| compound | theory | remark | result |
|---|---|---|---|
| hexagonal CdSe(11-20)/BaSiF6(10-10) interface | r2SCAN+rVV10 | - | interface separation energy 0.34 J/m^2; shortest nearest-neighbour distance across the interface 2.49 angstrom; interfacial dipole energy 0.38 eV |
| TeO2(101)/KPrTe2(10-14) interface | r2SCAN+rVV10 | - | interface separation energy 0.685 J/m^2; shortest nearest-neighbour distance across the interface 2.34 angstrom; interfacial dipole energy -0.0392 eV |
| P4mm BaTiO3(110) on I-42d CuInSe2(110) | r2SCAN+rVV10 | - | interface separation energy 1.05 J/m^2; shortest nearest-neighbour distance across the interface 2.25 angstrom; interfacial dipole energy -1.30 eV |
| Co2FeAl(111)/TlF3(101) interface | r2SCAN+rVV10 | this method failed a lab check: work of separation | interface separation energy 4.44 J/m^2 |
| Cu3Au(111)/MoSi-terminated Mo3Si(001) interface | r2SCAN+rVV10 | - | work of interfacial separation per unit area 3.35 J/m^2; adhesion energy W_ad (capped at twice the metal's surface energy) 3.26 J/m^2; wetting angle 0 deg; interface spacing 2.06 angstrom |
| Pt(110)/Pb2O3(100) interface | r2SCAN+rVV10 | this method failed a lab check: work of separation | interface separation energy 1.64 J/m^2 |
| TiN(100)/HfSiO4(110) interface | r2SCAN+rVV10 | this method failed a lab check: work of separation | interface separation energy 1.03 J/m^2 |
| AlGaAs2(100) [zincblende (110)]/Si(110) interface, fit 2 | r2SCAN+rVV10 | - | interface separation energy 2.59 J/m^2; shortest nearest-neighbour distance across the interface 2.38 angstrom; interfacial dipole energy -0.447 eV |
| PbZrO3(001)/ZnAl2Te4(001) interface, fit 2 | r2SCAN+rVV10 | - | interface separation energy 1.34 J/m^2; shortest nearest-neighbour distance across the interface 1.78 angstrom; interfacial dipole energy -2.30 eV |
| FeCo(110)/Al(110) interface | r2SCAN+rVV10 | - | interface separation energy 3.64 J/m^2; shortest nearest-neighbour distance across the interface 2.40 angstrom; Φ(FeCo) − Φ(Al) 0.833 eV |
| Rb2PtCl6(110)/RbAu(110) interface | r2SCAN+rVV10 | - | interface separation energy 0.86 J/m^2; shortest nearest-neighbour distance across the interface 2.44 angstrom; interfacial dipole energy 2.80 eV |
| BaSi2O5(100)/Cu2CdSiSe4(010) interface | r2SCAN+rVV10 | - | interface separation energy 0.228 J/m^2; shortest nearest-neighbour distance across the interface 3.29 angstrom; interfacial dipole energy -0.0182 eV |
| I4/mmm WSi2(101) on Pnma YF3(010) | r2SCAN+rVV10 | this method failed a lab check: work of separation | interface separation energy 0.26 J/m^2 |
| P4/mmm TiAl(110) on Pnnm RuP2(101) | r2SCAN+rVV10 | this method failed a lab check: work of separation | interface separation energy 3.80 J/m^2 |
| Ta(100)/Sr3SiO(010) interface | r2SCAN+rVV10 | this method failed a lab check: work of separation | interface separation energy 1.53 J/m^2 |
| P63/mmc Tb(0001) on P63/m Si3N4(0001), fit 2 | r2SCAN+rVV10 | this method failed a lab check: work of separation | interface separation energy 3.96 J/m^2 |
| Cr(110)/Y2Si2O7(110) interface | r2SCAN+rVV10 | this method failed a lab check: a work of adhesion's change between two substrates | work of interfacial separation per unit area 1.59 J/m^2; adhesion energy W_ad (capped at twice the metal's surface energy) 1.59 J/m^2; wetting angle 120 deg |
| Bi(0001)/PbF2(111) interface | r2SCAN+rVV10 | this method failed a lab check: a work of adhesion's change between two substrates | work of interfacial separation per unit area 0.27 J/m^2; adhesion energy W_ad (capped at twice the metal's surface energy) 0.27 J/m^2; wetting angle 97 deg |
| CaZn2As2(0001)/tetragonal ZrO2(101) interface | r2SCAN+rVV10 | - | interface separation energy 0.745 J/m^2; shortest nearest-neighbour distance across the interface 2.01 angstrom; interfacial dipole energy 0.396 eV |
| Pd(100)/K2PtCl6(100) interface, fit 4 | r2SCAN+rVV10 | this method failed a lab check: work of separation | interface separation energy 0.484 J/m^2 |
| SrNb2O6(010)/La2TiO5(001) interface | r2SCAN+rVV10 | - | interface separation energy 1.46 J/m^2; shortest nearest-neighbour distance across the interface 1.94 angstrom; interfacial dipole energy 0.78 eV |
| hexagonal MoS2(0001)/Zr3N4(100) interface | r2SCAN+rVV10 | - | interface separation energy 0.46 J/m^2; shortest nearest-neighbour distance across the interface 2.82 angstrom; interfacial dipole energy 0.18 eV |
| Li2Te(110)/Ca4Sb2O(001) interface | r2SCAN+rVV10 | - | interface separation energy 0.409 J/m^2; shortest nearest-neighbour distance across the interface 2.82 angstrom; interfacial dipole energy -0.111 eV |
| Pt3Si(10-1)/Cu15Si4(110) interface | r2SCAN+rVV10 | - | interface separation energy 3.19 J/m^2; shortest nearest-neighbour distance across the interface 2.35 angstrom; Φ(Pt3Si) − Φ(Cu15Si4) 0.78 eV |